Simulation summary

crystal & symmetry & case & theory & remark & result \\
\hline
SrCa(O2)2 & C2/m & electrons & HSE06 + SOC & - & Seebeck coefficient at 900 K and a carrier concentration of 1e+18 cm⁻³ -734 μV/K; Seebeck coefficient at 900 K and a carrier concentration of 1e+19 cm⁻³ -536 μV/K; Seebeck coefficient at 900 K and a carrier concentration of 1e+20 cm⁻³ -338 μV/K; Seebeck coefficient at 900 K and a carrier concentration of 1e+21 cm⁻³ -146 μV/K \\
trigonal Zr$_{2}$SnS$_{2}$Se$_{4}$ & P3m1 & +1.2% uniaxial strain along [11-20] & r²SCAN+D3(BJ) & without LO-TO splitting & maximum zone-center phonon frequency (no LO-TO splitting) 324 1/cm \\
Ni4CoO8 & C2/m & - & HSE06 hybrid DFT & - & ε$_{s}$ 11 \\
monoclinic Mg$_{3}$In$_{2}$F$_{8}$ & C2/m & p-type transport & r²SCAN + SOC & - & Seebeck coefficient at 600 K and a carrier concentration of 1e+18 cm⁻³ 667 μV/K; Seebeck coefficient at 600 K and a carrier concentration of 1e+19 cm⁻³ 469 μV/K; Seebeck coefficient at 600 K and a carrier concentration of 1e+20 cm⁻³ 273 μV/K; Seebeck coefficient at 600 K and a carrier concentration of 1e+21 cm⁻³ 94 μV/K \\